| Compound | Space group | Method | Result | observed |
|---|---|---|---|---|
| AgCd₂GaSe₄ | No. 8 | r2SCAN+rVV10 | hull distance 50 meV/atom; atomisation energy per atom 3.03 eV/atom; density 5.64 g/cm^3 | AgCd2GaSe4 (orthorhombic wurtzite superstructure): density = 5.763 g/cm³ (calculated from lattice parameters) |
| InZrF5 | P21/c | r2SCAN meta-GGA | hull distance 6 meV/atom; atomisation energy per atom 5.21 eV/atom; density 4.71 g/cm^3 | - |
| Gd₃BiO₃ | No. 12 | r2SCAN meta-GGA | hull distance 8 meV/atom; atomisation energy per atom 6.23 eV/atom; density 8.81 g/cm^3; ΔHf (incl. SOC) -2.953 eV/atom | - |
| Ba₂GeF₈ | No. 12 | r2SCAN meta-GGA | hull distance 19 meV/atom; atomisation energy per atom 4.94 eV/atom; density 4.94 g/cm^3 | - |